{"formula": "Cs3Cd2Cl4F3", "sg": "Imm2", "xc": "r²SCAN+rVV10", "electrons per atom (filled shells, Cs 5p)": 6.0, "band centre from the valence band top (filled shells, Cs 5p) [eV]": -5.72, "electrons per atom (filled shells, Cd 4d)": 10, "band centre from the valence band top (filled shells, Cd 4d) [eV]": -5.89, "electrons per atom (filled shells, Cl 3p)": 5.7, "band centre from the valence band top (filled shells, Cl 3p) [eV]": -0.95}
{"formula": "CsLiUBr6", "sg": "P-31c", "xc": "r²SCAN+U", "electrons per atom (filled shells, Cs 5p)": 6.0, "band centre from the valence band top (filled shells, Cs 5p) [eV]": -7.24, "electrons per atom (filled shells, U 6d)": 2.2, "electrons per atom (filled shells, U 5f)": 2.8, "band centre from the valence band top (filled shells, U 5f) [eV]": -0.65, "electrons per atom (filled shells, Br 4p)": 5.4}
{"formula": "RbMnSb", "sg": "P4/nmm", "xc": "r²SCAN+rVV10", "electrons per atom (filled shells, Sb 5p)": 4.6, "band centre from the valence band top (filled shells, Sb 5p) [eV]": -1.88}
{"formula": "Fe2CoRhP2", "sg": "Pmc2_1", "xc": "DFT-r2SCAN", "electrons per atom (filled shells, Fe 3d)": 6.9, "band centre from the Fermi level (filled shells, Fe 3d) [eV]": -2.50, "electrons per atom (filled shells, Co 3d)": 8.0, "band centre from the Fermi level (filled shells, Co 3d) [eV]": -2.21, "electrons per atom (filled shells, Rh 4d)": 8.2, "band centre from the Fermi level (filled shells, Rh 4d) [eV]": -3.20}
{"formula": "Ba2V2TeO10", "sg": "Pbca", "xc": "DFT-r2SCAN", "electrons per atom (filled shells, Te 5p)": 1.2, "band centre from the valence band top (filled shells, Te 5p) [eV]": -5.00, "electrons per atom (filled shells, O 2p)": 4.9, "band centre from the valence band top (filled shells, O 2p) [eV]": -2.00}
{"formula": "AgAu5Si", "sg": "P4/mmm", "xc": "DFT-r2SCAN", "electrons per atom (filled shells, Ag 4d)": 9.9, "band centre from the Fermi level (filled shells, Ag 4d) [eV]": -4.64, "electrons per atom (filled shells, Au 5d)": 9.7, "band centre from the Fermi level (filled shells, Au 5d) [eV]": -4.69, "electrons per atom (filled shells, Si 3p)": 3.1, "band centre from the Fermi level (filled shells, Si 3p) [eV]": -4.91}
{"formula": "V2Cr4Ga3C3", "sg": "C2/c", "xc": "DFT-r2SCAN", "electrons per atom (filled shells, V 3d)": 3.9, "band centre from the Fermi level (filled shells, V 3d) [eV]": -2.69, "electrons per atom (filled shells, Cr 3d)": 5.1, "band centre from the Fermi level (filled shells, Cr 3d) [eV]": -2.60, "electrons per atom (filled shells, Ga 4s)": 1.1, "band centre from the Fermi level (filled shells, Ga 4s) [eV]": -6.74}
{"formula": "Ba2Zn3", "sg": "Immm", "xc": "DFT-r2SCAN", "electrons per atom (filled shells, Ba 5p)": 6.0, "band centre from the Fermi level (filled shells, Ba 5p) [eV]": -14.28, "electrons per atom (filled shells, Zn 3d)": 10, "band centre from the Fermi level (filled shells, Zn 3d) [eV]": -7.27}
{"formula": "Fe2Rh", "sg": "I4/mmm", "xc": "DFT-r2SCAN", "electrons per atom (filled shells, Fe 3d)": 6.6, "band centre from the Fermi level (filled shells, Fe 3d) [eV]": -3.21, "electrons per atom (filled shells, Rh 4d)": 8.4, "band centre from the Fermi level (filled shells, Rh 4d) [eV]": -3.14}
{"formula": "BiPtScO6", "sg": "P4_2nm", "xc": "DFT-r2SCAN", "electrons per atom (filled shells, Bi 6s)": 1.1, "band centre from the valence band top (filled shells, Bi 6s) [eV]": -9.75, "electrons per atom (filled shells, Bi 6p)": 1.1, "band centre from the valence band top (filled shells, Bi 6p) [eV]": -5.08, "electrons per atom (filled shells, Pt 5d)": 7.5, "band centre from the valence band top (filled shells, Pt 5d) [eV]": -3.93}
{"formula": "PbCl2-type BaBrCl", "sg": "Pnma", "xc": "r²SCAN+rVV10", "electrons per atom (filled shells, Ba 5p)": 6.0, "band centre from the valence band top (filled shells, Ba 5p) [eV]": -10.87, "electrons per atom (filled shells, Br 4p)": 5.8, "band centre from the valence band top (filled shells, Br 4p) [eV]": -0.91, "electrons per atom (filled shells, Cl 3p)": 5.8, "band centre from the valence band top (filled shells, Cl 3p) [eV]": -1.59}
{"formula": "K3H2Cl", "sg": "P-3m1", "xc": "r²SCAN+rVV10", "electrons per atom (filled shells, K 3p)": 6.0, "band centre from the valence band top (filled shells, K 3p) [eV]": -12.69, "electrons per atom (filled shells, H 1s)": 1.6, "band centre from the valence band top (filled shells, H 1s) [eV]": -0.17, "electrons per atom (filled shells, Cl 3p)": 5.8, "band centre from the valence band top (filled shells, Cl 3p) [eV]": -2.28}
{"formula": "Mg6In5Sn", "sg": "Cmmm", "xc": "DFT-r2SCAN", "electrons per atom (filled shells, Sn 5p)": 3.3, "band centre from the Fermi level (filled shells, Sn 5p) [eV]": -3.05}
{"formula": "RhPtCuGa", "sg": "F-43m", "xc": "DFT-r2SCAN", "electrons per atom (filled shells, Rh 4d)": 8.5, "band centre from the Fermi level (filled shells, Rh 4d) [eV]": -2.29, "electrons per atom (filled shells, Pt 5d)": 9.1, "band centre from the Fermi level (filled shells, Pt 5d) [eV]": -3.60, "electrons per atom (filled shells, Cu 3d)": 9.7, "band centre from the Fermi level (filled shells, Cu 3d) [eV]": -2.41}
{"formula": "CsPdCr2O8", "sg": "P-3", "xc": "DFT-r2SCAN", "electrons per atom (filled shells, O 2p)": 4.7, "band centre from the valence band top (filled shells, O 2p) [eV]": -3.38}
{"formula": "Rb4Br3F", "sg": "P2/c", "xc": "r²SCAN+rVV10", "electrons per atom (filled shells, Rb 4p)": 6.0, "band centre from the valence band top (filled shells, Rb 4p) [eV]": -8.91, "electrons per atom (filled shells, Br 4p)": 5.8, "band centre from the valence band top (filled shells, Br 4p) [eV]": -0.56, "electrons per atom (filled shells, F 2p)": 5.8, "band centre from the valence band top (filled shells, F 2p) [eV]": -1.33}
{"formula": "TlMgCl3", "sg": "Pnma", "xc": "r²SCAN+rVV10", "electrons per atom (filled shells, Tl 6s)": 1.9, "band centre from the valence band top (filled shells, Tl 6s) [eV]": -3.08, "electrons per atom (filled shells, Tl 6p)": 0.8, "electrons per atom (filled shells, Cl 3p)": 5.6, "band centre from the valence band top (filled shells, Cl 3p) [eV]": -2.36}
{"formula": "C6H14F2MoN2O4", "sg": "C2/c", "xc": "r²SCAN+rVV10", "electrons per atom (filled shells, C 2p)": 2.8, "band centre from the valence band top (filled shells, C 2p) [eV]": -4.62, "electrons per atom (filled shells, O 2p)": 4.6, "band centre from the valence band top (filled shells, O 2p) [eV]": -2.73, "electrons per atom (filled shells, F 2p)": 5.5, "band centre from the valence band top (filled shells, F 2p) [eV]": -3.75}
{"formula": "C12H23Al2NO", "sg": "P-1", "xc": "r²SCAN+rVV10", "electrons per atom (filled shells, C 2p)": 3.2, "band centre from the valence band top (filled shells, C 2p) [eV]": -3.72, "electrons per atom (filled shells, O 2p)": 4.2, "band centre from the valence band top (filled shells, O 2p) [eV]": -5.49}
{"formula": "CeZnN2", "sg": "R-3m", "xc": "DFT-r2SCAN", "electrons per atom (filled shells, Ce 5d)": 1.6, "band centre from the valence band top (filled shells, Ce 5d) [eV]": -2.26, "electrons per atom (filled shells, Ce 4f)": 0.9, "band centre from the valence band top (filled shells, Ce 4f) [eV]": -0.81, "electrons per atom (filled shells, Zn 3d)": 9.9, "band centre from the valence band top (filled shells, Zn 3d) [eV]": -6.52}
{"formula": "Ba2Au5In3", "sg": "P-4m2", "xc": "DFT-r2SCAN", "electrons per atom (filled shells, In 5p)": 2.4, "band centre from the Fermi level (filled shells, In 5p) [eV]": -2.78}
{"formula": "K2AgBiF6", "sg": "P2_1/c", "xc": "DFT-r2SCAN", "electrons per atom (filled shells, K 3p)": 6.0, "band centre from the valence band top (filled shells, K 3p) [eV]": -12.29, "electrons per atom (filled shells, Ag 4d)": 10, "band centre from the valence band top (filled shells, Ag 4d) [eV]": -1.07, "electrons per atom (filled shells, Bi 6s)": 1.8, "band centre from the valence band top (filled shells, Bi 6s) [eV]": -8.47}
{"formula": "C4H6N14Ni", "sg": "P-1", "xc": "r²SCAN+rVV10", "electrons per atom (filled shells, Ni 3d)": 8.3, "band centre from the valence band top (filled shells, Ni 3d) [eV]": -1.87, "electrons per atom (filled shells, C 2p)": 2.5, "band centre from the valence band top (filled shells, C 2p) [eV]": -6.53, "electrons per atom (filled shells, N 2p)": 3.0, "band centre from the valence band top (filled shells, N 2p) [eV]": -5.02}
{"formula": "LiCu2P2", "sg": "I4/mmm", "xc": "DFT-r2SCAN", "electrons per atom (filled shells, Cu 3d)": 9.7, "band centre from the Fermi level (filled shells, Cu 3d) [eV]": -3.71, "electrons per atom (filled shells, P 3p)": 4.1, "band centre from the Fermi level (filled shells, P 3p) [eV]": -4.53}
{"formula": "TmCuSn", "sg": "P63/mmc", "xc": "DFT-r2SCAN", "electrons per atom (filled shells, Tm 5d)": 2.2, "band centre from the Fermi level (filled shells, Tm 5d) [eV]": -2.60, "electrons per atom (filled shells, Cu 3d)": 9.7, "band centre from the Fermi level (filled shells, Cu 3d) [eV]": -3.31, "electrons per atom (filled shells, Sn 5s)": 1.3, "band centre from the Fermi level (filled shells, Sn 5s) [eV]": -8.11}
{"formula": "LaBi2O4Cl", "sg": "P4/mmm", "xc": "DFT-r2SCAN", "electrons per atom (filled shells, Bi 6p)": 1.4, "band centre from the valence band top (filled shells, Bi 6p) [eV]": -3.13, "electrons per atom (filled shells, O 2p)": 4.9, "band centre from the valence band top (filled shells, O 2p) [eV]": -1.86, "electrons per atom (filled shells, Cl 3p)": 5.6, "band centre from the valence band top (filled shells, Cl 3p) [eV]": -1.62}
{"formula": "C22H28Br2N4O2PtS2", "sg": "P-1", "xc": "r²SCAN+rVV10", "electrons per atom (filled shells, C 2p)": 2.8, "band centre from the valence band top (filled shells, C 2p) [eV]": -5.10, "electrons per atom (filled shells, O 2p)": 4.6, "band centre from the valence band top (filled shells, O 2p) [eV]": -3.86, "electrons per atom (filled shells, S 3p)": 4.2, "band centre from the valence band top (filled shells, S 3p) [eV]": -2.67}
{"formula": "Sr2CaPd2", "sg": "Immm", "xc": "DFT-r2SCAN", "electrons per atom (filled shells, Pd 4d)": 9.7, "band centre from the Fermi level (filled shells, Pd 4d) [eV]": -2.72}
{"formula": "La4O4Se3", "sg": "Amm2", "xc": "DFT-r2SCAN", "electrons per atom (filled shells, Se 4p)": 4.5, "band centre from the valence band top (filled shells, Se 4p) [eV]": -1.92}
{"formula": "Li5CuTe3", "sg": "C2/c", "xc": "DFT-r2SCAN", "electrons per atom (filled shells, Cu 3d)": 9.9, "band centre from the valence band top (filled shells, Cu 3d) [eV]": -1.41, "electrons per atom (filled shells, Te 5s)": 1.7, "band centre from the valence band top (filled shells, Te 5s) [eV]": -10.77, "electrons per atom (filled shells, Te 5p)": 5.3, "band centre from the valence band top (filled shells, Te 5p) [eV]": -2.35}
{"formula": "CuMn3Cr8Se16", "sg": "R3m", "xc": "DFT-r2SCAN", "electrons per atom (filled shells, Se 4p)": 4.7, "band centre from the Fermi level (filled shells, Se 4p) [eV]": -3.12}
{"formula": "LaMg6Ni6", "sg": "Immm", "xc": "DFT-r2SCAN", "electrons per atom (filled shells, La 5d)": 3.1, "band centre from the Fermi level (filled shells, La 5d) [eV]": -2.15, "electrons per atom (filled shells, La 4f)": 0.2, "band centre from the Fermi level (filled shells, La 4f) [eV]": -1.52, "electrons per atom (filled shells, Ni 3d)": 9.0, "band centre from the Fermi level (filled shells, Ni 3d) [eV]": -1.57}